Calculated properties

## Ta2Nb5 [R-3m]
r²SCAN results
first-neighbor distance r(Nb–Nb): 2.84 angstrom
nearest-neighbour Ta–Nb distance: 2.85 angstrom